Simulation summary

At the r2SCAN+rVV10 level, amorphous Ge25Se53Si8Te14 (remark: a learned potential made the glass) shows a harmonic phonon specific heat at 500 K of 0.303 J g⁻¹ K⁻¹ and a harmonic phonon specific heat at 600 K of 0.306 J g⁻¹ K⁻¹.
According to r2SCAN+rVV10, amorphous Si0.63Mg0.37O1.63 (remark: a learned potential made the glass) has a harmonic phonon specific heat at 500 K of 1.01 J g⁻¹ K⁻¹ and a harmonic phonon specific heat at 600 K of 1.07 J g⁻¹ K⁻¹.
According to r2SCAN+rVV10, amorphous Ag5As37S58 (remark: a learned potential made the glass) has a harmonic phonon specific heat at 500 K of 0.465 J g⁻¹ K⁻¹ and a harmonic phonon specific heat at 600 K of 0.470 J g⁻¹ K⁻¹.
According to r2SCAN+rVV10, amorphous Al61Ti39 oxide (remark: a learned potential made the glass) has a harmonic phonon specific heat at 100 K of 0.222 J g⁻¹ K⁻¹, a harmonic phonon specific heat at 150 K of 0.387 J g⁻¹ K⁻¹, a harmonic phonon specific heat at 200 K of 0.529 J g⁻¹ K⁻¹, a harmonic phonon specific heat at 250 K of 0.643 J g⁻¹ K⁻¹, a harmonic phonon specific heat at 300 K of 0.730 J g⁻¹ K⁻¹ and a harmonic phonon specific heat at 400 K of 0.848 J g⁻¹ K⁻¹.
At the r2SCAN+rVV10 level, amorphous B78N22 (2.094 g/cc) (remark: a learned potential made the glass; the alloy has partly unmixed) shows a harmonic phonon specific heat at 100 K of 0.184 J g⁻¹ K⁻¹, a harmonic phonon specific heat at 150 K of 0.391 J g⁻¹ K⁻¹, a harmonic phonon specific heat at 200 K of 0.616 J g⁻¹ K⁻¹, a harmonic phonon specific heat at 250 K of 0.830 J g⁻¹ K⁻¹, a harmonic phonon specific heat at 300 K of 1.02 J g⁻¹ K⁻¹ and a harmonic phonon specific heat at 400 K of 1.32 J g⁻¹ K⁻¹.
At the r2SCAN+rVV10 level, amorphous Zr54Hf46 oxide (remark: a learned potential made the glass) shows a harmonic phonon specific heat at 100 K of 0.139 J g⁻¹ K⁻¹, a harmonic phonon specific heat at 150 K of 0.214 J g⁻¹ K⁻¹, a harmonic phonon specific heat at 200 K of 0.272 J g⁻¹ K⁻¹, a harmonic phonon specific heat at 250 K of 0.316 J g⁻¹ K⁻¹, a harmonic phonon specific heat at 300 K of 0.347 J g⁻¹ K⁻¹ and a harmonic phonon specific heat at 400 K of 0.387 J g⁻¹ K⁻¹.
According to r2SCAN+rVV10, amorphous Ge25S57Sb18 (remark: a learned potential made the glass) has a harmonic phonon specific heat at 100 K of 0.244 J g⁻¹ K⁻¹, a harmonic phonon specific heat at 150 K of 0.311 J g⁻¹ K⁻¹, a harmonic phonon specific heat at 200 K of 0.351 J g⁻¹ K⁻¹, a harmonic phonon specific heat at 250 K of 0.374 J g⁻¹ K⁻¹, a harmonic phonon specific heat at 300 K of 0.389 J g⁻¹ K⁻¹ and a harmonic phonon specific heat at 400 K of 0.404 J g⁻¹ K⁻¹.
According to r2SCAN+rVV10, amorphous Al0.41La0.3Y0.21Hf0.08O1.54 (remark: a learned potential made the glass) has a harmonic phonon specific heat at 100 K of 0.180 J g⁻¹ K⁻¹, a harmonic phonon specific heat at 150 K of 0.269 J g⁻¹ K⁻¹, a harmonic phonon specific heat at 200 K of 0.339 J g⁻¹ K⁻¹, a harmonic phonon specific heat at 250 K of 0.390 J g⁻¹ K⁻¹, a harmonic phonon specific heat at 300 K of 0.429 J g⁻¹ K⁻¹ and a harmonic phonon specific heat at 400 K of 0.479 J g⁻¹ K⁻¹.
According to r2SCAN+rVV10, amorphous Si0.42Al0.4Zr0.18O1.8 (remark: a learned potential made the glass) has a harmonic phonon specific heat at 100 K of 0.230 J g⁻¹ K⁻¹, a harmonic phonon specific heat at 150 K of 0.370 J g⁻¹ K⁻¹, a harmonic phonon specific heat at 200 K of 0.487 J g⁻¹ K⁻¹, a harmonic phonon specific heat at 250 K of 0.583 J g⁻¹ K⁻¹, a harmonic phonon specific heat at 300 K of 0.660 J g⁻¹ K⁻¹ and a harmonic phonon specific heat at 400 K of 0.772 J g⁻¹ K⁻¹.
According to r2SCAN+rVV10, amorphous In62Al38 oxide (remark: a learned potential made the glass) has a harmonic phonon specific heat at 100 K of 0.178 J g⁻¹ K⁻¹, a harmonic phonon specific heat at 150 K of 0.267 J g⁻¹ K⁻¹, a harmonic phonon specific heat at 200 K of 0.339 J g⁻¹ K⁻¹, a harmonic phonon specific heat at 250 K of 0.395 J g⁻¹ K⁻¹, a harmonic phonon specific heat at 300 K of 0.436 J g⁻¹ K⁻¹ and a harmonic phonon specific heat at 400 K of 0.490 J g⁻¹ K⁻¹.
At the r2SCAN+rVV10 level, amorphous Ge29S53Sb18 (remark: a learned potential made the glass) shows a harmonic phonon specific heat at 500 K of 0.402 J g⁻¹ K⁻¹ and a harmonic phonon specific heat at 600 K of 0.406 J g⁻¹ K⁻¹.
According to r2SCAN+rVV10, amorphous Hf51Al36Zr13 oxide (remark: a learned potential made the glass) has a harmonic phonon specific heat at 500 K of 0.433 J g⁻¹ K⁻¹ and a harmonic phonon specific heat at 600 K of 0.451 J g⁻¹ K⁻¹.
At the r2SCAN+rVV10 level, amorphous B0.5N0.5 (2.735 g/cc) (remark: a learned potential made the glass) shows a harmonic phonon specific heat at 500 K of 1.32 J g⁻¹ K⁻¹ and a harmonic phonon specific heat at 600 K of 1.47 J g⁻¹ K⁻¹.
According to r2SCAN+rVV10, amorphous Si36Ge24Te40 (remark: a learned potential made the glass) has a harmonic phonon specific heat at 100 K of 0.191 J g⁻¹ K⁻¹, a harmonic phonon specific heat at 150 K of 0.236 J g⁻¹ K⁻¹, a harmonic phonon specific heat at 200 K of 0.262 J g⁻¹ K⁻¹, a harmonic phonon specific heat at 250 K of 0.279 J g⁻¹ K⁻¹, a harmonic phonon specific heat at 300 K of 0.289 J g⁻¹ K⁻¹ and a harmonic phonon specific heat at 400 K of 0.300 J g⁻¹ K⁻¹.
According to r2SCAN+rVV10, amorphous Al60B40 oxide (remark: a learned potential made the glass) has a harmonic phonon specific heat at 500 K of 1.09 J g⁻¹ K⁻¹ and a harmonic phonon specific heat at 600 K of 1.16 J g⁻¹ K⁻¹.
At the r2SCAN+rVV10 level, amorphous As31Ge24Se37Te8 (remark: a learned potential made the glass) shows a harmonic phonon specific heat at 500 K of 0.305 J g⁻¹ K⁻¹ and a harmonic phonon specific heat at 600 K of 0.307 J g⁻¹ K⁻¹.